AgLaCoAl2 in P4/mmm; SevenNet-l3i5 (machine-learned potential); conventional cell volume 100.3 Å³; number of formula units Z 1; volume per atom 20.05 Å³
tetragonal Cu1 Sb2 U1 in P4/nmm; PET-OMat-S (machine-learned potential); conventional cell volume 181.3 Å³; number of formula units Z 2; volume per atom 22.66 Å³
rhombohedral Ga1 Mg16 Sr2 in R3m; r²SCAN; conventional cell volume (hexagonal axes, Z = 3) 1437 Å³
trigonal Ba2 Ca1 Se3 in P-3m1; PBEsol; conventional cell volume (6 atoms) 189.8 Å³
MgZn3Si4O12 in C2; MACE-MPA-0 (machine-learned potential); conventional cell volume 465.0 Å³; number of atoms in the cell 40
monoclinic B4 Hf5 N4 Sn3 in Cm; PET-OMat-S (machine-learned potential); conventional cell volume (Z = 2) 472.2 Å³
monoclinic H3 Li1 O2 in C2/m; HSE06+D3; conventional cell volume (Z = 4) 174.5 Å³; volume per atom 7.272 Å³
tetragonal Mo2 Si8 Ti1 W1 in P4/mmm; PET-OMat-S (machine-learned potential); conventional cell volume 165.0 Å³; number of formula units Z 1; volume per atom 13.75 Å³
tetragonal Ce3 Si2 in P4/mbm; r²SCAN; conventional cell volume (10 atoms) 258.2 Å³
tetragonal yttrium digermanate; HSE06; conventional cell volume 575.2 Å³; number of atoms in the cell 44
trigonal B2 Fe1 O6 V1 in P312; r2SCAN+U; conventional cell volume (10 atoms) 91.50 Å³
tetragonal Si1 W1 in P4/nmm; r²SCAN; conventional cell volume 55.96 Å³; number of atoms in the cell 4